Simulation summary

Compound & Space group & Method & Result \\
\hline
MnPt$_8$Zn$_2$ & C2/m, monoclinic & DFT-r2SCAN & mean Mn Bader volume 9.7 Å^3; mean Pt Bader volume 16.7 Å^3; mean Zn Bader volume 10.0 Å^3 \\
SrFeRuGe2 & I-4m2 & DFT-r2SCAN & mean Sr Bader volume 17.8 Å^3; mean Fe Bader volume 13.8 Å^3; mean Ru Bader volume 20.2 Å^3; mean Ge Bader volume 20.9 Å^3 \\
Y$_3$Co$_2$Sn$_7$ & Cmmm, orthorhombic & DFT-r2SCAN & mean Y Bader volume 17.5 Å^3; mean Co Bader volume 16.2 Å^3; mean Sn Bader volume 27.2 Å^3 \\
Fr$_2$PtP$_2$ & Cmcm, orthorhombic & r²SCAN+rVV10 & mean Fr Bader volume 41.1 Å^3; mean Pt Bader volume 23.9 Å^3; mean P Bader volume 28.5 Å^3 \\
Zn$_2$In$_2$Sn & P4/mbm, tetragonal & DFT-r2SCAN & mean Zn Bader volume 17.6 Å^3; mean In Bader volume 23.9 Å^3; mean Sn Bader volume 27.3 Å^3 \\
YNi$_2$Al & Pmma, orthorhombic & DFT-r2SCAN & mean Y Bader volume 15.5 Å^3; mean Ni Bader volume 16.4 Å^3; mean Al Bader volume 16.8 Å^3 \\
tungsten trioxide & P-42$_1$m, tetragonal & DFT-r2SCAN & mean W Bader volume 8.9 Å^3; mean O Bader volume 14.9 Å^3 \\
(NH4)2Nd2(CO3)(C2O4)3·2H2O & P-1 & r²SCAN+rVV10 & mean N Bader volume 14.9 Å^3; mean H Bader volume 2.3 Å^3; mean Nd Bader volume 15.6 Å^3; mean C Bader volume 4.6 Å^3; mean O Bader volume 15.7 Å^3 \\
Mg12In5Bi2 & C2/m & DFT-r2SCAN & mean Mg Bader volume 10.9 Å^3; mean In Bader volume 46.1 Å^3; mean Bi Bader volume 51.0 Å^3 \\
KPdF$_4$ & Cmcm, orthorhombic & DFT-r2SCAN & mean K Bader volume 19.3 Å^3; mean Pd Bader volume 12.2 Å^3; mean F Bader volume 15.1 Å^3 \\
Sr3LaTi4O12 & Amm2 & r²SCAN+U & mean Sr Bader volume 15.5 Å^3; mean La Bader volume 17.5 Å^3; mean Ti Bader volume 6.8 Å^3; mean O Bader volume 12.4 Å^3 \\
Sr$_4$AgAuN & Cmcm, orthorhombic & DFT-r2SCAN & mean Sr Bader volume 22.0 Å^3; mean Ag Bader volume 51.0 Å^3; mean Au Bader volume 51.0 Å^3; mean N Bader volume 20.5 Å^3 \\